Q: What does r2SCAN+U give for PuVF6 [C2/m]?
A: The μ_0M_s is 0.58 T.

Q: What does r2SCAN with HSE06 band edges give for a Cr dopant on a Sn site (Cr_Sn) in pabstite (SnBaSi₃O₉)?
A: The ε(+2/+1) − Ev is 0.36 eV, the Ec − ε(+2/+1) is 5.44 eV, the ε(+1/0) − Ev is 1.22 eV, the Ec − ε(+1/0) is 4.58 eV, the ε(0/-1) − Ev is 2.62 eV and the Ec − ε(0/-1) is 3.18 eV.

Q: What does r2SCAN meta-GGA give for Ga₂IrRu [Fm3̄m]?
A: The imaginary part of the interband dielectric function at 3 eV is 12 and the imaginary part of the interband dielectric function at 5 eV is 6.4.

Q: What does r2SCAN+U give for NpBa₂KO₅ [Immm]?
A: The V/N is 19.6 Å³ per atom.

Q: What does r2SCAN+rVV10 give for TlGdS2 [R-3m] (at 300 K)?
A: The κph is 2.1 W/(m K), the lattice thermal conductivity κl in the absence of isotopic disorder is 2.1 W/(m K), the κph with boundary scattering for 100 nm grains is 1.7 W/(m K), the lattice thermal diffusivity is 1.4 mm²/s, the volumetric specific heat at constant volume is 1.50 MJ/(m³ K) and the heat-capacity-weighted phonon–phonon linewidth in per cent of frequency is 3.4.

Task: estimate the r2SCAN+rVV10 result for Bi₃Au₄Sb [Pm3̄m].
Answer: lightness (L*) 92, CIELAB red-green coordinate a* -2, CIELAB yellow-blue coordinate b* -3 and CIELAB chroma 3

Task: estimate the OFR2 result for MoCr₂WTi₂ [C2/m].
Answer: V/N 14.9 Å³ per atom

Task: estimate the r2SCAN meta-GGA result for pyrochlore Ru₂Er₂O₇.
Answer: ⟨μ_spin(Ru)⟩ including induced moments 1.87 Bohr magnetons